Computed values

## Pb3Zr2TiO9 (Cm)
r²SCAN results
hull distance: 32 meV atom⁻¹
energy of cohesion: 5.98 eV atom⁻¹
calculated density: 7.80 g/cm^3
DFT+SOC formation energy: -2.583 eV atom⁻¹

## CsBiSnBr6 (P312)
r2SCAN+rVV10 results
hull distance: 58 meV atom⁻¹
energy of cohesion: 2.82 eV atom⁻¹
calculated density: 4.18 g/cm^3
DFT+SOC formation energy: -1.033 eV atom⁻¹

## CsK3Se2 (Pmc21)
r2SCAN+rVV10 results
hull distance: 12 meV atom⁻¹
energy of cohesion: 2.80 eV atom⁻¹
calculated density: 3.18 g/cm^3

## Fr2RbBiBr6 (P21/c)
r2SCAN+rVV10 results
hull distance: 25 meV atom⁻¹
calculated density: 4.82 g/cm^3
DFT+SOC formation energy: -1.522 eV atom⁻¹

## C6H2Cl3I (P21/c)
r2SCAN+rVV10 results
hull distance: 237 meV atom⁻¹
energy of cohesion: 4.71 eV atom⁻¹
calculated density: 2.53 g/cm^3
DFT+SOC formation energy: -0.014 eV atom⁻¹

## Tm4Si2O7S3 (I41/amd)
r²SCAN results
remark: 4f levels left out
hull distance: 16 meV atom⁻¹
calculated density: 7.01 g/cm^3
experiment: density = 6.942 g/cm³ (calculated from X-ray cell)

## CaAuBr4 (P21/c)
r2SCAN+rVV10 results
hull distance: 53 meV atom⁻¹
energy of cohesion: 3.17 eV atom⁻¹
calculated density: 5.17 g/cm^3
DFT+SOC formation energy: -1.165 eV atom⁻¹

## CdNiSnO4 (Imma)
r2SCAN+U results
hull distance: 0.0 meV atom⁻¹
calculated density: 6.67 g/cm^3
DFT+SOC formation energy: -1.589 eV atom⁻¹

## C5H7Cl2NO2 (P21/c)
r2SCAN+rVV10 results
hull distance: 184 meV atom⁻¹
energy of cohesion: 4.47 eV atom⁻¹
calculated density: 1.66 g/cm^3

## Rb2Se2 (P-62m)
r2SCAN+rVV10 results
hull distance: 14 meV atom⁻¹
energy of cohesion: 2.87 eV atom⁻¹
calculated density: 3.58 g/cm^3

## K6AlBi3 (P21/m)
r2SCAN+rVV10 results
hull distance: 0.0 meV atom⁻¹
energy of cohesion: 2.19 eV atom⁻¹
calculated density: 3.89 g/cm^3
DFT+SOC formation energy: -0.484 eV atom⁻¹

## Ba3Sn4 (P42/mnm)
r²SCAN results
hull distance: 7 meV atom⁻¹
energy of cohesion: 3.51 eV atom⁻¹
calculated density: 5.56 g/cm^3
DFT+SOC formation energy: -0.777 eV atom⁻¹